First-principles data

Compound & Space group & Case & Theory & Remark & Result \\
\hline
Li2PbGeTe4 & Cm & - & r²SCAN+rVV10 & - & E(VB) − E(VB−1) 0.33 eV \\
CuAlCr4S8 & F-43m & - & r2SCAN & - & ρ 3.76 g/cm3; formation energy with respect to competing phases -35 meV per atom; cohesive energy per atom 4.29 eV/atom \\
Y2TeSe2 & Immm, #71 & - & r²SCAN+rVV10 & - & shear modulus G 24 GPa; E 61 GPa \\
NaCl-type strontium sulfide & - & P-on-S substitution, in the growth that favours it most & r²SCAN+rVV10 with HSE06 band edges & - & formation energy at the VBM for charge state +3 -0.16 eV; formation energy at the VBM for charge state +2 0.41 eV; formation energy at the VBM for charge state +1 0.54 eV; formation energy at the VBM for charge state 0 1.17 eV; formation energy at the VBM for charge state -1 2.78 eV \\
Ca3Fe2TiO8 & P21 & - & r²SCAN+U & - & elastic stiffness C46 -0.4 GPa \\
Zn2SnO4 (zinc orthostannate) & P4_122, #91 & - & r2SCAN & signs depend on the cell's orientation & r41 0.05 pm/V \\
Ba2RuPbS6 & P4/mmm, #123 & at 4 GPa & HSE06 & - & total magnetic moment per atom 0.31 Bohr magnetons per atom \\
Ti2PtRhCu2Al2 & P-4m2, #115 & - & SG4 & - & theoretical band gap 0.00 eV \\
Ba2Zn4AlGe3 & P-4m2, #115 & - & r2SCAN & - & imaginary part of the interband dielectric function at 0.5 eV 42; imaginary part of the interband dielectric function at 0.75 eV 22; imaginary part of the interband dielectric function at 1 eV 18; imaginary part of the interband dielectric function at 1.25 eV 14; imaginary part of the interband dielectric function at 1.5 eV 14; imaginary part of the interband dielectric function at 2 eV 19 \\
Sr2HCl2F & P4/nmm & - & r2SCAN & - & formation energy per atom -2.71 eV/atom \\
NaAuF4 (sodium tetrafluoroaurate) & I4/mcm, #140 & at 300 K & r2SCAN & - & phonon frequency below which 50% of the heat is carried 46 cm⁻¹; phonon frequency below which 90% of the heat is carried 230 cm⁻¹ \\
Zr3Mn2Al & P4/mmm & - & r2SCAN & - & reflectivity at 450 nm 51 %; reflectivity at 550 nm 60 %; reflectivity at 633 nm 61 %; reflectivity at 650 nm 62 % \\
LaPd2Zn2 & I4/mmm, #139 & - & r2SCAN & - & magnitude of e²qQ/h at the Pd site 110 MHz; highest Pd NQR frequency 33.1 MHz; electric field gradient Vzz at Zn -0.44 ×10²¹ V/m²; (Vxx − Vyy)/Vzz at the Zn site 0.00; magnitude of e²qQ/h at the Zn site 1.29 MHz; highest Zn NQR frequency 0.388 MHz \\
CsBa2SnS4Cl & I4/mcm, #140 & at 600 K & r²SCAN+rVV10 & - & 50% quantile of the κL-weighted phonon frequency distribution for a 100 nm grain size 38 cm⁻¹; 90% quantile of the κL-weighted phonon frequency distribution for a 100 nm grain size 106 cm⁻¹ \\
Cu6FeO8 & Fm-3m, #225 & - & r²SCAN+U & - & shear modulus G 39 GPa; E 108 GPa \\
Ba2YAlS5 & Cmc2_1, #36 & - & r²SCAN+rVV10 and r²SCAN & - & Fröhlich polaron constant α of conduction electrons 1.80; electron polaron binding energy Ep 60 meV; electron-polaron mass m_pol 0.70 m0; Fröhlich coupling constant α for holes 2.70; polaron binding energy Ep (holes) 92 meV \\
Ba2CaWO6 & I4/m & (110) surface, ending in O over CaWO2, from the bulk band edges & HSE06 & - & conduction band minimum below the vacuum level 2.19 eV \\
ScTi2Co2 & P4/mbm & - & r2SCAN & - & free-carrier plasma frequency 2.43 eV; Fermi-surface rms average of vF 2.01 ×10⁵ m/s; λ × ρ0 17.9 ×10⁻¹⁶ Ω m²; minimum plasma frequency 2.03 eV; highest plasma frequency ωp in any direction 3.09 eV; product of bulk resistivity and mean free path (ρ0λ) along the optimal axis 11.1 ×10⁻¹⁶ Ω m² \\
Sr3SSe2 & Immm & - & PET-OMAD-S (machine-learned potential) & - & V/N 28.7 A^3/atom \\
ZnO (zinc oxide) & F-43m, #216 & N-on-O substitution, in the growth that favours it most & r²SCAN with HSE06 band edges & further charges may be stable & formation energy at the VBM for charge state 0 2.32 eV; formation energy at the VBM for charge state -1 4.01 eV \\
La5YTe6 & C2/m & - & r²SCAN+rVV10 & - & free-carrier plasma frequency 4.46 eV; Fermi-surface rms average of vF 6.06 ×10⁵ m/s; λ × ρ0 16.0 ×10⁻¹⁶ Ω m²; minimum plasma frequency 4.36 eV; highest plasma frequency ωp in any direction 4.58 eV; product of bulk resistivity and mean free path (ρ0λ) along the optimal axis 15.3 ×10⁻¹⁶ Ω m² \\
MgPt6In & P4/mmm, #123 & - & r2SCAN & - & C_abs/V of a small sphere in water (400–700 nm) 13 μm²/μm³; C_abs/V of a small sphere in water (700–1350 nm) 4.5 μm²/μm³ \\
La4NiIr & C2/m, #12 & - & r2SCAN & - & shear modulus G 11.1 GPa; E 28.9 GPa; Poisson's ratio 0.30; ρ 6.93 g/cm3; bulk modulus B 17.9 GPa; elastic anisotropy (universal index) 2.4 \\
SrGaS3 & P-1, #2 & - & HSE06 & - & theoretical band gap 3.43 eV \\